Calculated properties

When BeTe (beryllium telluride) [P-3m1] is calculated with r2SCAN+rVV10, the unit cell volume (4 atoms) is 94.80 Å³ and the volume per atom is 23.70 Å³.

We ran SevenNet-0 (machine-learned potential) on ZrV2Ru3 [P4/mmm] and found that its unit cell volume (6 atoms) is 90.23 Å³.

When In3GaP3Sb [Pm] is calculated with AM05, the unit cell volume (8 atoms) is 210.4 Å³.

We ran r²SCAN on Ag4Hg2Si2Te5Se3 [P1] and found that its unit cell volume is 471.6 Å³ and its number of atoms in the cell is 16.

When Ca3Cd(CO3)4 [R32] is calculated with r²SCAN, the unit cell volume (hexagonal axes, 60 atoms) is 744.6 Å³.

We ran r²SCAN on Sc2Mg3AgAu2 [P-4m2] and found that its unit cell volume (Z = 1) is 151.0 Å³ and its volume per atom is 18.88 Å³.

We ran r²SCAN on Sr2Cu2SiGe [P-6m2] and found that its unit cell volume is 138.1 Å³, its number of atoms in the cell is 6 and its volume per atom is 23.02 Å³.

When NaBeSb [P63/mmc] is calculated with PET-OMat-S+D3(BJ) (machine-learned potential), the unit cell volume is 130.8 Å³ and the number of atoms in the cell is 6.

When Y2PdZnAl4 [Amm2] is calculated with GGA-PBEsol, the unit cell volume (16 atoms) is 295.1 Å³ and the volume per atom is 18.44 Å³.

We ran HSE on Zr4CO [P2/m] and found that its unit cell volume (Z = 1) is 99.09 Å³.

When ZrTa4B10 [P6/mmm] is calculated with r²SCAN, the unit cell volume (15 atoms) is 139.9 Å³.

We ran r²SCAN on La4Pt [I4/m] and found that its unit cell volume (Z = 2) is 333.2 Å³.

When MgZrPdAl [F-43m] is calculated with PET-OMat-S (machine-learned potential), the unit cell volume is 290.0 Å³ and the number of formula units Z is 4.

When Mg4Pd6SnPb [C2/m] is calculated with PET-OMat-S (machine-learned potential), the unit cell volume is 414.3 Å³ and the number of atoms in the cell is 24.

When UCo2 [Fd-3m] is calculated with r²SCAN, the unit cell volume (24 atoms) is 326.2 Å³.

When InGaAl2As2Sb2 [P2] is calculated with MS2, the unit cell volume is 216.7 Å³ and the number of formula units Z is 1.

We ran LDA on MgTaIr2 [Fm-3m] and found that its unit cell volume (Z = 4) is 239.3 Å³.

When W2S3O3 [Fmmm] is calculated with r²SCAN, the unit cell volume (Z = 4) is 602.0 Å³.

We ran PET-OMat-S (machine-learned potential) on Cu2GeSe3 (copper germanium selenide) [Cmc21] and found that its unit cell volume (Z = 4) is 535.0 Å³.

We ran PET-OMat-S (machine-learned potential) on NbW [Pm-3m] and found that its unit cell volume is 34.24 Å³ and its number of atoms in the cell is 2.

When CsMn2InCl6 [C2/c] is calculated with r2SCAN+U+rVV10, the unit cell volume is 1192 Å³, the number of formula units Z is 4 and the volume per atom is 29.80 Å³.

When Hf3Nb2N5 [R-3m] is calculated with GGA-PBEsol, the unit cell volume (hexagonal axes) is 329.4 Å³ and the number of atoms in the cell is 30.

When BaCuGaP2 [I-4m2] is calculated with SevenNet-0 (machine-learned potential), the unit cell volume (Z = 2) is 210.1 Å³.

When Ba2SrTi3O9 [Amm2] is calculated with GGA-PBEsol, the unit cell volume is 373.7 Å³ and the number of formula units Z is 2.

When RbSnClF2 [Cm] is calculated with rev-vdW-DF2, the unit cell volume (Z = 2) is 251.2 Å³.

We ran HSE on Ta3NbRu12 [Im-3m] and found that its unit cell volume is 457.1 Å³, its number of atoms in the cell is 32 and its volume per atom is 14.28 Å³.

We ran r²SCAN on CdGaAsS [Pca21] and found that its unit cell volume (16 atoms) is 382.7 Å³.

When YNiSi [I41md] is calculated with r²SCAN, the unit cell volume is 216.5 Å³ and the number of formula units Z is 4.

We ran r2SCAN+rVV10 on ZnCrTiSe3S [P3m1] and found that its unit cell volume is 850.1 Å³, its number of atoms in the cell is 42 and its volume per atom is 20.24 Å³.

When S2Cl2 (disulfur dichloride) [Fdd2] is calculated with r2SCAN+D4, the unit cell volume (Z = 16) is 1749 Å³.

We ran GGA-PBE on W3CrO12 [R-3] and found that its unit cell volume (hexagonal axes, Z = 3) is 620.3 Å³.

We ran HSE06+D3 on tellurite (tellurium dioxide) and found that its unit cell volume is 376.9 Å³ and its number of formula units Z is 8.